Simulation summary

trigonal ScAl13N14 [P3]; r²SCAN; largest coupling of a longitudinal thickness vibration: 8.6 %; largest longitudinal piezoelectric strain coefficient: 6.5 pC/N; largest longitudinal piezoelectric stress coefficient: 1.69 C/m²; largest transverse coefficient e31,f of a clamped film: 1.17 C/m²; largest longitudinal piezoelectric voltage coefficient: 64.3 mV m/N; largest harvesting figure e31,f²/ε: 14.4 GPa